First-principles data

HSE06+D3 run on InGeTe3 [R-3, No. 148] finished: volume of the unit cell (hexagonal axes) = 884.4 Å³, number of atoms in the cell = 30
r2SCAN run on Os2CrNiO8 [Cmmm, No. 65] finished: volume of the unit cell (24 atoms) = 246.0 Å³
r2SCAN run on PbCdSr4P2As2 [Pm, No. 6] finished: volume of the unit cell (Z = 1) = 303.4 Å³
PBEsol run on GeSiN2O [Cm, No. 8] finished: volume of the unit cell = 256.5 Å³, number of atoms in the cell = 20
r2SCANh run on ScBi7Ge6O24 [R3, No. 146] finished: volume of the unit cell (hexagonal axes) = 1711 Å³, number of formula units Z = 3
PBEsol run on Ni2WHf [Pmmm, No. 47] finished: volume of the unit cell (4 atoms) = 55.81 Å³
SevenNet-l3i5 (machine-learned potential) run on SnGe [F-43m] finished: volume of the unit cell (8 atoms) = 231.4 Å³
PBE run on GaInLu2O6 [P-3m1, No. 164] finished: volume of the unit cell = 135.1 Å³, number of formula units Z = 1
r2SCAN run on V3InBa2O11 [P21/c, No. 14] finished: volume of the unit cell (68 atoms) = 1012 Å³
r2SCAN run on indium(III) phosphide (InP) [P63/mmc, No. 194] finished: volume of the unit cell = 84.19 Å³, number of atoms in the cell = 4
r2SCAN run on Hg2MgSTeSe [Cm, No. 8] finished: volume of the unit cell (24 atoms) = 697.1 Å³
r2SCAN run on tetragonal BaO2 [I4/mmm] finished: volume of the unit cell (6 atoms) = 99.56 Å³, volume per atom = 16.59 Å³
PBEsol run on brownmillerite In2Sr2O5 finished: volume of the unit cell (Z = 4) = 555.2 Å³, volume per atom = 15.42 Å³
CHGNet 0.3.0 (machine-learned potential) run on InAlN2 [Pmc21] finished: volume of the unit cell = 104.8 Å³, number of formula units Z = 2
OFR2 run on MgSc2Ir [P4/mmm] finished: volume of the unit cell = 80.19 Å³, number of atoms in the cell = 4, volume per atom = 20.05 Å³
MACE-MPA-0 (machine-learned potential) run on NiReB2 [Amm2, No. 38] (remark: doubtful: it relaxed to a cell whose proportions differ from the given one's by over 8%) finished: volume of the unit cell (8 atoms) = 71.70 Å³
LDA run on orthorhombic indium monosulfide finished: volume of the unit cell (8 atoms) = 176.1 Å³
PBE run on GdV2B6 [P6/mmm] finished: volume of the unit cell = 82.08 Å³, number of formula units Z = 1
MACE-MPA-0 (machine-learned potential) run on K2PbSe2O8 [R-3m] finished: volume of the unit cell (hexagonal axes, Z = 3) = 640.0 Å³
r2SCAN run on Cr2CeB6 [Immm, No. 71] finished: volume of the unit cell = 165.6 Å³, number of formula units Z = 2
r2SCAN run on Cd6Se4TeS [C222, No. 21] finished: volume of the unit cell = 702.5 Å³, number of formula units Z = 2
LDA run on iridium (Ir) finished: volume of the unit cell (4 atoms) = 55.40 Å³
optB86b-vdW run on α-dicobalt silicide finished: volume of the unit cell (12 atoms) = 125.5 Å³
HSE06 run on Ag4Mg2Ca [I4/mmm, No. 139] finished: volume of the unit cell (14 atoms) = 292.4 Å³, volume per atom = 20.88 Å³
r2SCAN run on Nd3CoP2 [Pnma] finished: volume of the unit cell (Z = 4) = 536.4 Å³
r2SCAN run on Ga2S2Te [I41md, No. 109] finished: volume of the unit cell = 521.3 Å³, number of atoms in the cell = 20, volume per atom = 26.06 Å³
PBE run on zinc silicon nitride (ZnSiN2) [P3m1, No. 156] finished: volume of the unit cell (4 atoms) = 43.10 Å³
r2SCAN run on CaSO4 [I41/a] finished: volume of the unit cell = 273.6 Å³, number of atoms in the cell = 24
r2SCAN run on AgMn6GeN2 [P4/mmm, No. 123] finished: volume of the unit cell = 129.7 Å³, number of formula units Z = 1
r2SCAN run on Al2In4NP5 [Pm, No. 6] finished: volume of the unit cell (12 atoms) = 264.6 Å³
r2SCAN run on InGa3As2Bi2 [Pmm2, No. 25] finished: volume of the unit cell = 228.8 Å³, number of formula units Z = 1
HSE06+D3 run on PbLi2GeS4 [I-42m, No. 121] finished: volume of the unit cell = 314.6 Å³, number of atoms in the cell = 16